Calculations on Ga$_{2}$LaMg$_{3}$ in P6/mmm, no. 191 with r²SCAN yield a volume of the conventional unit cell (6 atoms) of 138.3 Å³.

Calculations on CdP$_{2}$Rb$_{4}$ in R$\bar{3}$m, no. 166 with HSE yield a volume of the conventional unit cell (hexagonal axes, Z = 3) of 860.8 Å³ and a volume per atom of 40.99 Å³.

With SevenNet-0 (machine-learned potential), we obtain for Ca$_{2}$LaNbO$_{6}$ in Pmm2, no. 25 a volume of the conventional unit cell (Z = 1) of 178.2 Å³.

With r2SCAN+rVV10, we obtain for HfNi$_{2}$Si$_{8}$Ti in P2/m, no. 10 a volume of the conventional unit cell of 179.2 Å³ and a number of formula units Z of 1.

Calculations on AgCdInSe$_{3}$ in C222$_{1}$, no. 20 with r²SCAN yield a volume of the conventional unit cell (24 atoms) of 679.2 Å³.

With BLYP, we obtain for CeRhIn5 in P4/mmm a volume of the conventional unit cell of 181.5 Å³ and a number of formula units Z of 1.

With GGA-PBE, we obtain for chalcopyrite copper aluminum selenide a volume of the conventional unit cell (Z = 4) of 357.0 Å³.

With r²SCAN, we obtain for La2Sc2O in P-3m1 a volume of the conventional unit cell (5 atoms) of 115.6 Å³.

With LDA, we obtain for Au$_{2}$Ga$_{3}$Ir$_{2}$Si$_{3}$ in Pm, no. 6 a volume of the conventional unit cell (10 atoms) of 158.7 Å³.

Calculations on K$_{2}$S$_{4}$Si in P$\bar{1}$, no. 2 with r²SCAN yield a volume of the conventional unit cell of 413.7 Å³, a number of formula units Z of 2 and a volume per atom of 29.55 Å³.

With PET-OMat-S (machine-learned potential), we obtain for TiSnS4 in P-4m2 a volume of the conventional unit cell of 535.7 Å³, a number of atoms in the cell of 24 and a volume per atom of 22.32 Å³.

Calculations on Fe$_{4}$Pt in I4/m, no. 87 with r²SCAN yield a volume of the conventional unit cell of 126.5 Å³ and a number of atoms in the cell of 10.

Calculations on Zr4CN in I-4m2 with GGA-PBEsol yield a volume of the conventional unit cell (12 atoms) of 197.7 Å³.

With r2SCAN+D3(BJ), we obtain for moschelite (dimercury diiodide) in I4/mmm, no. 139 a volume of the conventional unit cell (8 atoms) of 287.1 Å³.

With r2SCAN+U, we obtain for BaNdCo2O5 in P4/mmm a volume of the conventional unit cell of 118.2 Å³ and a number of atoms in the cell of 9.

Calculations on AgCa$_{2}$O$_{6}$Sb in P2$_{1}$/m, no. 11 with r2SCAN+rVV10 yield a volume of the conventional unit cell (Z = 2) of 252.4 Å³.

With r2SCANh, we obtain for BaB2S4 in Cc a volume of the conventional unit cell of 604.8 Å³ and a number of atoms in the cell of 28.

With LAK, we obtain for Ir$_{4}$Mg$_{3}$Nb in P4/mmm, no. 123 a volume of the conventional unit cell of 122.4 Å³ and a number of atoms in the cell of 8.

With r²SCAN, we obtain for CuIr$_{7}$La$_{16}$O$_{48}$ in P$\bar{1}$, no. 2 a volume of the conventional unit cell of 1049 Å³, a number of formula units Z of 1 and a volume per atom of 14.57 Å³.

Calculations on InKSn$_{2}$ in P2$_{1}$2$_{1}$2$_{1}$, no. 19 with r²SCAN yield a volume of the conventional unit cell (Z = 4) of 512.6 Å³ and a volume per atom of 32.04 Å³.

With r²SCAN, we obtain for Cs$_{4}$PdPtTe$_{4}$ in C2/m, no. 12 a volume of the conventional unit cell of 779.2 Å³, a number of atoms in the cell of 20 and a volume per atom of 38.96 Å³.

With revPBE, we obtain for α-tetraphosphorus trisulfide (remark: it relaxed far from the starting structure) a volume of the conventional unit cell (56 atoms) of 3339 Å³ and a volume per atom of 59.63 Å³.

With r2SCAN+U, we obtain for Al$_{16}$Ni$_{7}$O$_{32}$Zn in Cm, no. 8 a volume of the conventional unit cell of 1058 Å³ and a number of atoms in the cell of 112.

Calculations on δ-AlHO$_{2}$ in Pmn2$_{1}$, no. 31 with GGA-PBE yield a volume of the conventional unit cell of 58.29 Å³ and a number of formula units Z of 2.